With DFT-r2SCAN, we obtain for hexagonal Ti2NiAs2 [P63/mmc] a worst-axis resistivity scaling figure of merit ρ_0 × λ of 46.1 ×10⁻¹⁶ Ω m². Calculations on the neutral point defect V_Sn in monoclinic SnSi2N4 [Cc] (28-atom supercell) with PBEsol+SOC yield a total magnetization of the cell of 3.999 μ_B, a largest atomic spin magnetic moment of 0.550 μ_B and a largest absolute orbital contribution to an atom's magnetic moment of 0.003 μ_B. Calculations on the point defect V_O in monoclinic dilithium naphthalenedicarboxylate [P21/c] (Wyckoff 4e, x = 0.1, y = 0.67, z = 0.57, equilibrated with the competing phases the compound would decompose into) with r²SCAN+rVV10 with HSE06 band edges yield a midgap formation energy of 2.74 eV. Calculations on orthorhombic NaLaZr2O6 [Imm2] with DFT-r2SCAN yield a formation energy from the elements of -3.5 eV atom⁻¹. Calculations on n-type carriers in monoclinic Ag2HgGeSeS3 [Cm] with r²SCAN with spin–orbit coupling (remark: The undoped crystal's own electrons and holes change the coefficient by 10 μV/K or more up to 10¹⁸ per cm³ at 600 K and up to 10¹⁹ at 900 K, and the second set's often at heavier doping and lower temperature too. Those values hang on the gap, and on giving electrons and holes the same relaxation time. r2SCAN usually makes a gap too narrow. HSE06 gives these bands a gap of 1.04 eV) yield a maximum power factor divided by relaxation time at 900 K with a Seebeck coefficient magnitude of at least 100 μV/K of 6.5 ×10¹⁰ W/(m K² s). With PBE0, we obtain for monoclinic titanium orthosilicate [P2/c] (in the unit cell of SnSiO4) a calculated band-gap energy of 4.4 eV. Calculations on a (110)-oriented surface of monoclinic KHoP4O12 [C2/c] (top layer O, then Ho, from the bulk band edges) with DFT-HSE06 (remark: 4f levels left out) yield a surface electron affinity of 0.8 eV. With BEEF-vdW, we obtain for cubic ScCo3B [Pm-3m] a net magnetic moment μ of 0.2 μB per atom. With DFT-HSE06, we obtain for orthorhombic SrPdH4 [Immm] a bulk modulus B_0 of 37 GPa. With r²SCAN+rVV10, we obtain for glassy Si21.2O57.9Ca6.7Mg3.6Na8.1Li2.4 (remark: a learned potential made the glass) a glass-limit thermal conductivity at 300 K from Cahill's formula of 1.0 W/m-K, a high-temperature limit of the Cahill-Pohl minimum thermal conductivity of 1.2 W/m-K, a longitudinal elastic wave speed of 5.58 km s⁻¹ and a S-wave velocity of 3.17 km s⁻¹. With DFT-r2SCAN, we obtain for ZrMn6Sn4Ge2 [P6/mmm] an average volume per atom of 17 Å³ per atom. With r²SCAN+U, we obtain for rhombohedral Sr2FeRhO6 [R-3] (calculated at 300 K) a cubic force at classical thermal amplitudes (% of harmonic) of 16, a 4ph percentage of the scattering rate of heat-carrying modes of 18 and a Wigner coherence term as a percentage of total κ_L of 18. With DFT-r2SCAN, we obtain for YRh2 deposited on GaAs (110) an areal energy density of the interface of 0.06 J m⁻². Calculations on tetragonal Sc6CoCu [I4/mmm] with DFT-r2SCAN yield a calculated band-gap energy of 0.0 eV. With r²SCAN+U+rVV10, we obtain for monoclinic MnGa2Br6Cl2 [C2/m] an average volume per atom of 30 Å³ per atom. Calculations on CdZnTe2 (100) [zincblende (110)] on a CaF2 (110) substrate with r²SCAN+rVV10 yield a work of separation of 0.27 J m⁻², a shortest film–substrate distance of 2.24 Å and an interfacial dipole shift of 1.14 eV.